First-principles data

| crystal | space group | method | result |
|---|---|---|---|
| Ru3Co2Ni | P3m1 | r2SCAN meta-GGA | volume of the conventional unit cell (Z = 1) 74.06 Å³ |
| Cs₂BaBr₄ | #55 | r²SCAN+rVV10 | volume of the unit cell (Z = 2) 622.4 Å³; volume per atom 44.46 Å³ |
| GdYAl₄ | #216 | r2SCAN meta-GGA | volume of the unit cell (Z = 4) 487.7 Å³ |
| ordered W₀.₇₅Mo₀.₂₅S₂ | #187 | PBE+D3(BJ) | volume of the unit cell (12 atoms) 208.8 Å³ |
| In₂Al₅ | #166 | MACE-MPA-0 (machine-learned potential) | unit cell volume (hexagonal axes) 411.5 Å³; number of atoms in the cell 21; volume per atom 19.59 Å³ |
| hcp lanthanum metal | - | PET-OMat-S (machine-learned potential) | unit cell volume (2 atoms) 75.29 Å³ |
| Ga₄AlAs₂Bi₃ | #44 | HISS | cell volume V 548.9 Å³; number of formula units Z 2 |
| La₃MoN₅ | #140 | r²SCAN+rVV10 | unit cell volume 558.4 Å³; number of atoms in the cell 36; volume per atom 15.51 Å³ |
| tetragonal strontium iron rhenium oxide | - | r2SCAN meta-GGA | unit cell volume (20 atoms) 244.2 Å³ |
| CaZrO₂Se | #123 | DFT-LDA | conventional cell volume (Z = 1) 88.25 Å³ |
| tetragonal strontium titanium oxide | #140 | r2SCAN meta-GGA | volume of the conventional unit cell 238.3 Å³; number of formula units Z 4; volume per atom 11.92 Å³ |
| zinc-blende SiGe | #216 | DFT (PBE) | volume of the conventional unit cell 177.0 Å³; number of formula units Z 4 |
| ZnGa | #166 | HSE06 hybrid DFT | unit cell volume (hexagonal axes, Z = 3) 99.52 Å³ |
| β-NaFeO2-type lithium selenogallate | - | DFT (PBE) | cell volume 386.2 Å³; number of atoms in the cell 16 |
| AlGaP2 | P-4m2 | GFN1-xTB (tight binding) | unit-cell volume 87.69 Å³; number of formula units Z 1 |
| WMo3Te8 | Imm2 | DFT-LDA | cell volume 587.0 Å³; number of atoms in the cell 24 |